DFT results

With r2SCAN+rVV10, we obtain for UAuTlS3 (Cmcm) a field gradient Vzz (Tl) of 11.6 ×10²¹ V/m² and a field gradient's asymmetry (Tl) of 0.63.
Calculations on CuCoZrHf (Amm2) with DFT-r2SCAN yield a field gradient Vzz (Hf) of 3.00 ×10²¹ V/m², a field gradient's asymmetry (Hf) of 0.63, a quadrupole coupling size (Hf) of 244 MHz, a highest NQR line (Hf) of 50.2 MHz, a field gradient Vzz (Zr) of -4.35 ×10²¹ V/m² and a field gradient's asymmetry (Zr) of 0.43.
With r2SCAN+U, we obtain for NpTlNaF6 (P-31c) a field gradient Vzz (Na) of 0.25 ×10²¹ V/m², a field gradient's asymmetry (Na) of 0.00, a quadrupole coupling size (Na) of 0.634 MHz, a highest NQR line (Na) of 0.317 MHz, a field gradient Vzz (Tl) of -0.72 ×10²¹ V/m² and a field gradient's asymmetry (Tl) of 0.00.
With DFT-r2SCAN, we obtain for Ga9ZnSc2 (P4/mmm) a field gradient Vzz (Sc) of 0.15 ×10²¹ V/m², a field gradient's asymmetry (Sc) of 0.00, a quadrupole coupling size (Sc) of 0.778 MHz, a highest NQR line (Sc) of 0.167 MHz, a field gradient Vzz (Zn) of 0.88 ×10²¹ V/m² and a field gradient's asymmetry (Zn) of 0.00.
Calculations on CoRb2O4 (Pnma) with r2SCAN+U yield a field gradient Vzz (Co) of 13.5 ×10²¹ V/m², a field gradient's asymmetry (Co) of 0.02, a quadrupole coupling size (Co) of 137 MHz and a highest NQR line (Co) of 29.4 MHz.
Calculations on GaRhNb (P6_3/mmc) with DFT-r2SCAN yield a field gradient Vzz (Nb) of 1.90 ×10²¹ V/m², a field gradient's asymmetry (Nb) of 0.00, a quadrupole coupling size (Nb) of 14.7 MHz, a highest NQR line (Nb) of 2.45 MHz, a field gradient Vzz (Rh) of 4.31 ×10²¹ V/m² and a field gradient's asymmetry (Rh) of 0.00.
With DFT-r2SCAN, we obtain for Cu2GdLaO2Te2 (P4mm) a field gradient Vzz (La) of 8.05 ×10²¹ V/m², a field gradient's asymmetry (La) of 0.00, a quadrupole coupling size (La) of 40.1 MHz, a highest NQR line (La) of 8.59 MHz, a field gradient Vzz (Gd) of 19.2 ×10²¹ V/m² and a field gradient's asymmetry (Gd) of 0.00.
Calculations on RhSbTe (Pca2_1) with DFT-r2SCAN yield a field gradient Vzz (Te) of 11.2 ×10²¹ V/m² and a field gradient's asymmetry (Te) of 0.07.